Simulation summary

| Compound | Symmetry | Method | Remark | Result |
|---|---|---|---|---|
| InSe | Pnnm | DFT-PBEsol | doubtful: it relaxed to a cell whose proportions differ from the given one's by over 8% | conventional cell volume 202.9 Å³; number of atoms in the cell 8 |
| FeTiP | No. 62 | r²SCAN+rVV10 | - | cell volume V (12 atoms) 145.1 Å³; volume per atom 12.09 Å³ |